{"compound": "Ga3InN4", "space_group": "P-43m, cubic", "system": "self-trapped hole (STH)", "method": "DFT (r2SCAN)", "remark": "no self-trapped carrier was found", "trapping energy [eV]": 0.00}
{"compound": "BP (110) (F-43m)/BeF2 (10-11) (P3121) stack", "method": "r²SCAN+rVV10", "separation work [J m-2]": 0.55, "minimum atom–atom distance between film and substrate [Å]": 1.56, "potential step due to the interface dipole [eV]": -0.33}
{"compound": "SiO2(amorphous)/HfO2(largely crystalline) with a layer of 75% Na–25% Ti mixed oxide", "method": "r²SCAN with HSE06's opening", "remark": "a learned potential made the glass", "theoretical band gap of the slab [eV]": 4.389}
{"compound": "GeTe2", "space_group": "I-42d, tetragonal", "system": "(101) face, half a layer of Te termination above Te and Ge, from the bulk band edges", "method": "r²SCAN+rVV10", "valence band maximum below the vacuum level [eV]": 4.9}
{"compound": "TiW4", "space_group": "I4/m", "method": "EAM (force field)", "remark": "without LO-TO splitting", "highest phonon wavenumber at q = 0 (without LO–TO splitting) [cm⁻¹]": 290}
{"compound": "C12H4Cl4O2", "space_group": "P-1, triclinic", "method": "r²SCAN+rVV10", "number of 2p electrons per carbon atom in filled states": 2.5, "centre of gravity of the occupied C 2p states with respect to the top of the valence band [eV]": -5.27, "number of 1s electrons per hydrogen atom in filled states": 0.7, "centre of gravity of the occupied H 1s states with respect to the top of the valence band [eV]": -6.05, "number of 2p electrons per oxygen atom in filled states": 4.5, "centre of gravity of the occupied O 2p states with respect to the top of the valence band [eV]": -3.35}
{"compound": "BiGaPt2Ti2", "space_group": "I-42d, tetragonal", "method": "DFT (r2SCAN)", "formation energy [eV per atom]": -0.8}
{"compound": "Al16Ni3La4", "space_group": "P4/mmm, tetragonal", "method": "DFT (r2SCAN)", "interband imaginary permittivity ε″ at 0.5 eV": 51, "interband imaginary permittivity ε″ at 0.75 eV": 49, "interband imaginary permittivity ε″ at 1 eV": 33, "interband imaginary permittivity ε″ at 1.25 eV": 31, "interband imaginary permittivity ε″ at 1.5 eV": 32, "interband imaginary permittivity ε″ at 2 eV": 29}
{"compound": "AgYSe2", "space_group": "P-421m, tetragonal", "method": "hybrid DFT (HSE06)", "theoretical Eg^dir [eV]": 1.83, "theoretical electronic band gap Eg with SOC included [eV]": 1.83}
{"compound": "Ba3Sn3Bi4", "space_group": "I-43d", "method": "DFT (r2SCAN)", "total magnetic moment per atom [μB per atom]": 0.0}
{"compound": "Be2SeTe", "space_group": "I-42d", "method": "SCAN+rVV10", "average volume per atom [A^3/atom]": 20}
{"compound": "RaTe2", "space_group": "C2/c, monoclinic", "method": "DFT (r2SCAN)", "directional harmonic mean hole mass ⟨1/mh*⟩⁻¹ [m0]": 1.137, "max. Γ phonon freq. (computed cell) [cm⁻¹]": 151.4}